First-principles data

| crystal | symmetry | functional | remark | result |
|---|---|---|---|---|
| C1 O5 Y2 | No. 63 | DFT-r2SCAN | - | unit cell volume 387.8 Å³; number of formula units Z 4 |
| Ga2 Mn1 Ru3 | No. 164 | SevenNet-0 (machine-learned potential) | - | unit cell volume 82.17 Å³; number of atoms in the cell 6; volume per atom 13.69 Å³ |
| InAlMgO4 | R3m | SevenNet-0 (machine-learned potential) | - | unit cell volume (hexagonal axes) 242.5 Å³; number of formula units Z 3 |
| half-Heusler ZrPdSn | - | DFT-r2SCAN | doubtful: two programs disagree under PBEsol | unit cell volume 257.4 Å³; number of atoms in the cell 12 |
| Cr1 Mn1 Ta2 V2 | No. 99 | PET-OMat-S (machine-learned potential) | - | unit cell volume (6 atoms) 85.45 Å³ |
| Cs1 Sb1 Sn1 | No. 160 | mBEEF | - | unit cell volume (hexagonal axes, Z = 3) 385.0 Å³ |
| Ni4Zn2AlGe | P4/mmm | DFT-PBEsol | - | unit cell volume (Z = 1) 93.28 Å³ |
| Ga1 Mg2 N4 P1 | No. 31 | DFT-r2SCAN | - | unit cell volume (16 atoms) 175.7 Å³ |
| Ag1 Be1 Br4 Tl1 | No. 11 | r²SCAN+rVV10 | - | unit cell volume 377.7 Å³; number of atoms in the cell 14 |
| Ag11 K1 O16 V4 | No. 61 | BLYP | it relaxed far from the starting structure | unit cell volume (128 atoms) 2109 Å³; volume per atom 16.48 Å³ |
| Cl3 I3 Rb2 Se1 | No. 160 | SevenNet-0 (machine-learned potential) | doubtful: it relaxed to a cell whose proportions differ from the given one's by over 8% | unit cell volume (hexagonal axes, Z = 3) 1014 Å³; volume per atom 37.55 Å³ |
| Cd1 Ni6 Ta1 | No. 123 | DFT-PBEsol | - | unit cell volume (8 atoms) 96.87 Å³; volume per atom 12.11 Å³ |